First-principles data

crystal  symmetry  case  method  remark  result
orthorhombic MgPa₂S₅  Pbam  -  DFT-r2SCAN  -  electron density-of-states effective mass 1.3 mₑ; Nc at 300 K 3.7e+19 per cm³; separation between the lowest conduction band and the next one of the same spin 0.10 eV; mh* 1.8 mₑ; DOS effective mass m*_DOS (holes) 2.5 mₑ; effective density of states in the valence band at 300 K 9.8e+19 per cm³
rhombohedral LiTbSe₂  R-3m  (0001) facet, differently terminated  DFT-r2SCAN  may be polar  surface formation energy 1.01 J/m²
tetragonal CsLiZnS₂  I-4m2  -  DFT-r2SCAN  -  me* (∥ ab) 0.27 mₑ; electron effective mass along [001] 0.42 mₑ
monoclinic KH₂PO₃S  Cm  -  DFT-r2SCAN  -  effective mass mn* for electrons 20° away from the c axis 0.42 mₑ; electron mass transverse to that direction 0.50 mₑ
rhombohedral CoPtSi₄  R-3m  -  DFT-r2SCAN  -  intraband plasma frequency 4.86 eV; rms band velocity at the Fermi level 8.68 ×10⁵ m/s; ρ0 × λ 18.4 ×10⁻¹⁶ Ω m²; smallest principal plasma frequency 4.17 eV; maximum plasma frequency 5.18 eV; ρλ along the most favorable axis 16.2 ×10⁻¹⁶ Ω m²
rhombohedral La₂AgAl₆Si₄  R-3m  -  DFT-r2SCAN  -  bulk modulus B0 82 GPa
triclinic FeSi₄As₄  P1  Se_As, 1a site at x = 0.16, y = 0.02, z = 0.31, growth conditions giving the lowest defect formation energy  r2SCAN with HSE06 band edges  -  defect formation energy E^f for a mid-gap Fermi level 0.55 eV
La2WO6  P212121  -  DFT-r2SCAN  -  powder d_eff 0.07 pm/V; maximum second-order NLO coefficient d for co-polarized fundamental and SH waves 0.09 pm/V; nonlinear optical Miller delta δM 0.002 pm/V
C14 TiCr2  P63/mmc  -  LAK  -  ΔHf 0.23 eV atom⁻¹
Y2AuSi2  C2/m  -  DFT-r2SCAN  -  mean atomic volume 20.5 Å3/atom
monoclinic Sc₃Ga₂N₅  C2/m  -  GW (G0W0@r2SCAN)  -  calculated direct band gap 2.677 eV
rhombohedral Al₅As₃Sb₂  R3m  -  DFT-PBEsol  doubtful  mean high-frequency relative permittivity 10.74; direction-averaged n(0) 3.278
orthorhombic Hf₇Co₂Bi₂  Imm2  -  DFT-r2SCAN  -  ε2^inter(3 eV) 16; ε2^inter(5 eV) 11
Ga5Al2As4Sb3  R3m  -0.5% biaxial strain in the (10-10) plane  SevenNet-0 (machine-learned potential)  -  lowest zone-center optical phonon frequency (negative if imaginary) 22.12 cm-1
InₓGa₁₋ₓP (x = 0.5)/In₀.₁₂₅Al₀.₃₁₂₅Ga₀.₅₆₂₅As₀.₈₁₂₅P₀.₁₈₇₅ interface on a (001) GaAs substrate  -  -  HSE06+SOC  -  CBO (In₀.₁₂₅Al₀.₃₁₂₅Ga₀.₅₆₂₅As₀.₈₁₂₅P₀.₁₈₇₅ relative to In₀.₅Ga₀.₅P) 0.0861 eV; VBO (In₀.₅Ga₀.₅P relative to In₀.₁₂₅Al₀.₃₁₂₅Ga₀.₅₆₂₅As₀.₈₁₂₅P₀.₁₈₇₅) -0.260 eV; calculated band gap Eg of In₀.₅Ga₀.₅P 1.94 eV; calculated band gap Eg of In₀.₁₂₅Al₀.₃₁₂₅Ga₀.₅₆₂₅As₀.₈₁₂₅P₀.₁₈₇₅ 1.77 eV
Fe2VSi  Fm-3m  -  DFT-r2SCAN  -  R(450 nm) 61 %; R(550 nm) 57 %; R(633 nm) 55 %; R(650 nm) 55 %
rhombohedral Sc₄RuZnGa₂  R-3m  -  DFT-r2SCAN  -  ωp 2.9 eV; root mean square electron velocity on the Fermi surface 0.37 ×10⁶ m/s; logarithmic average phonon frequency ω_log 16 meV; root-mean-square phonon energy ħω_2 weighted by electron–phonon coupling 20 meV; λ⟨ω²⟩ 99 meV²; phonon energy ħω where cumulative λ(ω) reaches λ/2 15 meV
monoclinic CaHPO₄·2H₂O  Cc  -  r2SCAN+SOC  -  SOC-induced valence-band spin splitting 2 meV; CB spin splitting 0.00 meV
triclinic Sn₄Ge₁₀SiC  P1  biaxially strained by -0.75% in the (001) plane  DFT-PBEsol  -  strain energy Es 0.997 meV per atom; ⟨σ∥⟩ (tension positive) -0.824 GPa
tetragonal CuCrTiS₄  P4₁22  -  r2SCAN+rVV10  -  modulus of rigidity 42 GPa; Young's modulus 111 GPa
AlNbO4  Pbcn  electrons  r2SCAN+SOC  -  Seebeck coefficient S at T = 900 K and doping concentration 1e+18 cm⁻³ -767 uV/K; Seebeck coefficient S at T = 900 K and doping concentration 1e+19 cm⁻³ -568 uV/K; Seebeck coefficient S at T = 900 K and doping concentration 1e+20 cm⁻³ -371 uV/K; Seebeck coefficient S at T = 900 K and doping concentration 1e+21 cm⁻³ -184 uV/K
rhombohedral Ga₂Al₃  R-3m  -  DFT-r2SCAN  -  lightness (L*) 97; color coordinate a* 0.00; b* 0.00; C* (CIELAB color) 0.00
cubic TiNiCu₂  F-43m  -  DFT-r2SCAN  -  intraband plasma frequency 4.85 eV; rms band velocity at the Fermi level 3.79 ×10⁵ m/s; ρ0 × λ 8.21 ×10⁻¹⁶ Ω m²
cubic LiTiPtAl  F-43m  (110) facet  DFT-r2SCAN  -  surface formation energy 2.06 J/m²